{"formula": "orthorhombic NdCoGe₂", "sg": "Cmcm, #63", "xc": "r²SCAN", "total moment (4f moments not included) [μB per formula unit]": 0.00}
{"formula": "rhombohedral Rb₄Sm₃NpS₈", "sg": "R3̄m, #166", "xc": "r²SCAN+rVV10", "total moment (4f moments not included) [μB per formula unit]": 4, "magnetization μ₀M without 4f moments [T]": 0.10}